With DFT (PBE), we obtain for HfZr2O6 (C2) (remark: doubtful) a unit cell volume of 456.4 Å³ and a number of atoms in the cell of 18.
With r2SCAN+U+rVV10, we obtain for orthorhombic V<sub>3</sub>O<sub>5</sub>F (#31) a unit cell volume of 182.5 Å³ and a number of atoms in the cell of 18.
With PBE+U, we obtain for rhombohedral Tl<sub>2</sub>Mn<sub>3</sub>BiO<sub>8</sub> (#166) a unit cell volume (hexagonal axes, Z = 3) of 604.8 Å³.
Calculations on tetragonal Ti<sub>4</sub>N<sub>5</sub> (#87) with DFT (r2SCAN) yield a volume of the conventional unit cell (Z = 2) of 183.1 Å³.